rock-salt chromium nitride (Fm-3m, cubic) by r²SCAN => B/G 1.38, speed of longitudinal sound waves 9.23 km/s, transverse speed of sound 5.60 km/s, average speed of sound 6.19 km/s, ΘD 890 K, amorphous limit of the lattice thermal conductivity 2.7 W m-1 K-1
La3ONSe2 (C2/m) by r²SCAN => B/G 1.86, speed of longitudinal sound waves 3.81 km/s, transverse speed of sound 2.13 km/s, average speed of sound 2.38 km/s, ΘD 244 K, amorphous limit of the lattice thermal conductivity 0.54 W m-1 K-1
SrCuAlS3 (P21/m, monoclinic) by r²SCAN => B/G 1.78, speed of longitudinal sound waves 5.45 km/s, transverse speed of sound 3.09 km/s, average speed of sound 3.44 km/s, ΘD 381 K, amorphous limit of the lattice thermal conductivity 0.90 W m-1 K-1
Ba3PdZn (P21/m, monoclinic) by r²SCAN => B/G 2.54, speed of longitudinal sound waves 2.21 km/s, transverse speed of sound 1.12 km/s, average speed of sound 1.26 km/s, ΘD 112 K, amorphous limit of the lattice thermal conductivity 0.22 W m-1 K-1